2L 1T′-MoTe2
functional: r2SCAN+rVV10
normal stiffness: 44.1 GPa/nm
shear stiffness Ks: 15.3 GPa/nm
vertical gap between the layers' outermost atomic centres: 3.045 Å

FeC2N2S2 bilayer
functional: r2SCAN+rVV10
remark: this method failed a lab check: normal stiffness
normal stiffness: 46.8 GPa/nm

MoSe2 bilayer
functional: r2SCAN+rVV10
normal stiffness: 70.4 GPa/nm
shear stiffness Ks: 23.6 GPa/nm
vertical gap between the layers' outermost atomic centres: 3.245 Å

WSSe bilayer
functional: r2SCAN+rVV10
normal stiffness: 73.0 GPa/nm
shear stiffness Ks: 24.5 GPa/nm
vertical gap between the layers' outermost atomic centres: 3.20 Å